Computed values

r²SCAN gives tetragonal intermetallic UNi₂Ru [#123] a plasma frequency of 2.12 eV, a Fermi velocity vF (rms) of 2.42 ×10⁵ m/s and a ρ0 × λ of 30.3 ×10⁻¹⁶ Ω m². r²SCAN predicts that orthorhombic intermetallic Zr₄PtCu [#65] has a plasma frequency of 3.52 eV, a Fermi velocity vF (rms) of 3.44 ×10⁵ m/s, a ρ0 × λ of 15.9 ×10⁻¹⁶ Ω m², a smallest principal plasma frequency of 3.44 eV, a ħω_p (max) of 3.63 eV and a ρ0λ along the best axis of 14.8 ×10⁻¹⁶ Ω m². r²SCAN gives Sc2Zr [C2/m] a plasma frequency of 2.40 eV, a Fermi velocity vF (rms) of 2.38 ×10⁵ m/s, a ρ0 × λ of 21.7 ×10⁻¹⁶ Ω m², a smallest principal plasma frequency of 2.00 eV, a ħω_p (max) of 2.79 eV and a ρ0λ along the best axis of 15.7 ×10⁻¹⁶ Ω m². r²SCAN predicts that tetragonal intermetallic ZrPd₁₂Sn₃ [#123] has a plasma frequency of 2.58 eV, a Fermi velocity vF (rms) of 4.16 ×10⁵ m/s, a ρ0 × λ of 32.0 ×10⁻¹⁶ Ω m², a smallest principal plasma frequency of 2.16 eV, a ħω_p (max) of 2.77 eV and a ρ0λ along the best axis of 28.3 ×10⁻¹⁶ Ω m². r²SCAN predicts that monoclinic zirconium sulfide Zr₅S₂ [#15] has a plasma frequency of 2.20 eV, a Fermi velocity vF (rms) of 2.56 ×10⁵ m/s, a ρ0 × λ of 28.1 ×10⁻¹⁶ Ω m², a smallest principal plasma frequency of 1.61 eV, a ħω_p (max) of 2.50 eV and a ρ0λ along the best axis of 22.7 ×10⁻¹⁶ Ω m². r²SCAN predicts that orthorhombic lanthanum nickel boride LaNi₁₂B₆ [#36] has a plasma frequency of 2.31 eV, a Fermi velocity vF (rms) of 2.19 ×10⁵ m/s, a ρ0 × λ of 22.1 ×10⁻¹⁶ Ω m², a smallest principal plasma frequency of 1.49 eV, a ħω_p (max) of 2.98 eV and a ρ0λ along the best axis of 14.8 ×10⁻¹⁶ Ω m². r²SCAN predicts that tetragonal intermetallic Mn₂Pd₃ [#139] has a plasma frequency of 3.91 eV, a Fermi velocity vF (rms) of 5.58 ×10⁵ m/s, a ρ0 × λ of 19.6 ×10⁻¹⁶ Ω m², a smallest principal plasma frequency of 3.57 eV, a ħω_p (max) of 4.07 eV and a ρ0λ along the best axis of 17.9 ×10⁻¹⁶ Ω m². r2SCAN+rVV10 gives hexagonal francium platinum nitride Fr₅Pt₃N₃ [#189] a plasma frequency of 3.61 eV, a Fermi velocity vF (rms) of 7.31 ×10⁵ m/s, a ρ0 × λ of 28.5 ×10⁻¹⁶ Ω m², a smallest principal plasma frequency of 0.25 eV, a ħω_p (max) of 6.24 eV and a ρ0λ along the best axis of 9.58 ×10⁻¹⁶ Ω m². r²SCAN predicts that tetragonal intermetallic Ti₄Pt₅Al [#123] has a plasma frequency of 4.07 eV, a Fermi velocity vF (rms) of 3.86 ×10⁵ m/s, a ρ0 × λ of 11.9 ×10⁻¹⁶ Ω m², a smallest principal plasma frequency of 1.03 eV, a ħω_p (max) of 4.93 eV and a ρ0λ along the best axis of 8.14 ×10⁻¹⁶ Ω m². r²SCAN gives rhombohedral intermetallic YAu₃Zn₃ [#148] a plasma frequency of 3.53 eV, a Fermi velocity vF (rms) of 5.82 ×10⁵ m/s, a ρ0 × λ of 24.6 ×10⁻¹⁶ Ω m², a smallest principal plasma frequency of 3.48 eV, a ħω_p (max) of 3.62 eV and a ρ0λ along the best axis of 22.1 ×10⁻¹⁶ Ω m². r²SCAN predicts that rhombohedral lanthanum nickel boride La₃Ni₇B₂ [#166] has a plasma frequency of 3.12 eV, a Fermi velocity vF (rms) of 2.77 ×10⁵ m/s, a ρ0 × λ of 14.9 ×10⁻¹⁶ Ω m², a smallest principal plasma frequency of 2.89 eV, a ħω_p (max) of 3.53 eV and a ρ0λ along the best axis of 12.3 ×10⁻¹⁶ Ω m². r²SCAN gives orthorhombic intermetallic Sc₁₁Ni₄Ga₉ [#65] a plasma frequency of 2.87 eV, a Fermi velocity vF (rms) of 3.34 ×10⁵ m/s, a ρ0 × λ of 22.2 ×10⁻¹⁶ Ω m², a smallest principal plasma frequency of 1.72 eV, a ħω_p (max) of 4.22 eV and a ρ0λ along the best axis of 11.4 ×10⁻¹⁶ Ω m². r²SCAN gives orthorhombic intermetallic Ca₂PtCu₂ [#71] a plasma frequency of 5.09 eV, a Fermi velocity vF (rms) of 6.73 ×10⁵ m/s, a ρ0 × λ of 13.2 ×10⁻¹⁶ Ω m², a smallest principal plasma frequency of 4.04 eV, a ħω_p (max) of 6.13 eV and a ρ0λ along the best axis of 9.46 ×10⁻¹⁶ Ω m². r²SCAN predicts that La2Mg4CoIr [Amm2] has a plasma frequency of 2.40 eV, a Fermi velocity vF (rms) of 3.09 ×10⁵ m/s, a ρ0 × λ of 29.7 ×10⁻¹⁶ Ω m², a smallest principal plasma frequency of 1.83 eV, a ħω_p (max) of 3.14 eV and a ρ0λ along the best axis of 19.1 ×10⁻¹⁶ Ω m². r²SCAN predicts that tetragonal titanium tin antimonide Ti₄SnSb₂ [#122] has a plasma frequency of 1.52 eV, a Fermi velocity vF (rms) of 2.06 ×10⁵ m/s, a ρ0 × λ of 46.7 ×10⁻¹⁶ Ω m², a smallest principal plasma frequency of 1.51 eV, a ħω_p (max) of 1.52 eV and a ρ0λ along the best axis of 46.0 ×10⁻¹⁶ Ω m². r²SCAN gives orthorhombic intermetallic Ca₂CuZn [#38] a plasma frequency of 4.80 eV, a Fermi velocity vF (rms) of 5.95 ×10⁵ m/s, a ρ0 × λ of 13.8 ×10⁻¹⁶ Ω m², a smallest principal plasma frequency of 3.60 eV, a ħω_p (max) of 5.89 eV and a ρ0λ along the best axis of 9.55 ×10⁻¹⁶ Ω m².